First-principles data

| crystal | symmetry | functional | states at Fermi level with spin-orbit coupling [per eV per atom] | cohesive energy with spin-orbit coupling [eV/atom] |
|---|---|---|---|---|
| monoclinic Hf2Mn | C2/m | r²SCAN | 0.70 | 5.11 |